First-principles data

Pb3SrO4 (lead strontium oxide) [Cmmm, orthorhombic] | GGA-PBEsol | unit cell volume: 275.8 Å³ | number of formula units Z: 2 | volume per atom: 17.24 Å³
intermetallic ZrPt2Zn [Fm-3m, cubic] | r²SCAN | volume of the conventional unit cell: 265.1 Å³ | number of formula units Z: 4
Sb5Te4 [P-3m1, trigonal] | r²SCAN | unit cell volume: 290.7 Å³ | number of atoms in the cell: 9
BaGaSb3 (barium gallium antimonide) [Cc, monoclinic] | r²SCAN+rVV10 | cell volume V (Z = 4): 679.2 Å³ | volume per atom: 33.96 Å³
Rb4AuI2Cl [P2/m] | HSE | unit-cell volume (8 atoms): 369.3 Å³
Tl3InTiGeO10 [Pmn21] | HSE | unit cell volume: 391.0 Å³ | number of formula units Z: 2
cubic titanium dioxide [Fm-3m, cubic] | Buckingham (force field) | unit-cell volume (12 atoms): 111.0 Å³
EuCo3Ni2P3 [Cmcm] | PBE+U | cell volume V (Z = 4): 477.4 Å³